Computed values

Compound & Space group & Case & Method & Remark & Result \\
\hline
gallium oxide & #12 & As_i diffusion, β-phase, triply positive & DFT (r2SCAN) & - & migration energy along [0 1 0] 0.72 eV; upper bound on the migration barrier in the (1 0 0) plane 1.78 eV; upper bound on the 3D migration barrier 1.90 eV \\
zinc oxide & #186 & Ar_i diffusion, wurtzite, net charge 0 & hybrid DFT (HSE06) & - & energy barrier for migration within the (0 0 1) plane 0.65 eV \\
zirconia & - & Cl_i diffusion, monoclinic, singly positive & RPA+ on HSE06's orbitals & The r2SCAN search in 96 sites also met a path whose top is at only about 1.2 eV; this method missed its lab check & (1 0 0) in-plane migration barrier 1.67 eV \\
HZO & #7 & Pd_i diffusion, ordered ferroelectric, net charge 0 & hybrid DFT (HSE06) & - & migration energy along [1 0 0] 0.88 eV \\
molybdenum disulfide & #194 & Ni_i diffusion, bulk 2H, net charge 0 & DFT (r2SCAN) & - & energy barrier for migration within the (0 0 1) plane 1.15 eV \\
L12 AlCu3 & - & Cu_i diffusion, path: the easiest & r2SCAN on a learned potential's paths & - & migration energy barrier 0.09 eV \\
Al2O3 & R-3c & He migration by the interstitial mechanism, corundum, charge 0 & DFT (r2SCAN) & - & E_mig for 3D diffusion 2.35 eV \\
indium phosphide & - & C_i diffusion, zinc-blende, net charge 0, unpaired electrons: 2 & RPA+ on HSE06's orbitals & If the spin changes on the way, to 0 unpaired electrons, the barrier in r2SCAN could be as low as 1.05 eV; If the spin changes on the way, to 0 unpaired electrons, the barrier in HSE06 could be as low as 1.12 eV & barrier to long-range migration in 3D 1.31 eV \\
YAG & #230 & C_i diffusion, garnet, doubly negative & DFT (r2SCAN) & - & E_mig for 3D diffusion 1.34 eV \\
aluminum arsenide & #216 & diffusion of the Ca_Al-V_Al complex, zinc-blende, net charge -4 & hybrid DFT (HSE06) & The guest and the vacancy have formal charges of one sign, so they may repel, and be kept together only by the definition; In r2SCAN a form with the empty site further from the guest, or the host further rearranged, lies up to 0.1 eV below the lowest compact form; The r2SCAN search in 216 sites also met a path whose top is at only about 1.5 eV & E_mig for 3D diffusion 1.87 eV \\
ZnS & - & He migration by the interstitial mechanism, zinc-blende, charge 0 & CCSD(T) embedded in RPA+ & this method missed its lab check & barrier to long-range migration in 3D 0.72 eV \\
ZnTe & - & Sn migration by the interstitial mechanism, zinc-blende, charge +2 & RPA+ on r2SCAN's orbitals & this method missed its lab check & barrier to long-range migration in 3D 0.90 eV \\